Computed values

Compound, Space group, Theory, E above hull [meV per atom], Atomization energy per atom [eV atom⁻¹], Fermi-level density of states [per eV per atom], Unenhanced Sommerfeld coefficient γ [mJ/(mol K²)], Mass per unit volume [g/cm³]
Pd4Cu3In2, C2/m, DFT (r2SCAN), 56, 3.99, 0.32, 6.75, 10.46